Simulation summary

Formula	Symmetry	Method	Remark	Result
MgAg6Sn	P4/mmm	r2SCAN	metallic, and in good metals electrons carry most of the heat	ratio of bulk modulus to shear modulus 3.91; longitudinal elastic wave velocity (v_l) 3.63 km/s; transverse sound velocity 1.59 km/s; Debye-averaged speed of sound 1.79 km/s; Debye temperature 203 K; lower limit of lattice thermal conductivity 0.55 W/(m·K)
Sr5In2P6	Pbam	r2SCAN+rVV10 and r2SCAN	-	effective LO phonon energy ħω_LO 31 meV
double perovskite Sr2AlNbO6	-	r2SCAN	-	aluminum 3p occupation number per atom 0.7; occupied Al 3p band centre relative to the VBM -4.06 eV; niobium 4d occupation number per atom 2.6; occupied Nb 4d band centre relative to the VBM -3.86 eV; oxygen 2p occupation number per atom 5.1; occupied O 2p band centre relative to the VBM -2.32 eV
YAl2N3	Cmc21	r2SCAN shifted to the HSE06 gap	-	refractive index along the a axis at 589 nm 2.27; n_b(589 nm) 2.24; real part of the refractive index for E ∥ c at 589 nm 2.23